{"compound": "ordered Hf0.5Zr0.5O2", "space_group": "No. 7", "system": "F at the O position adjacent to Sr at the Hf position, modeled as an ordered alloy", "method": "HSE06 hybrid DFT", "remark": "the host may rearrange around F_O–Sr_Hf(+2); shallow levels aren't counted", "highest stable charge [e]": 2}